Computed values

Within RPA on RPBE's orbitals, for r2SCAN's lowest face, Al3Pd3PtSi (R3) is found to have a surface energy by the RPA of 1.65 J/m².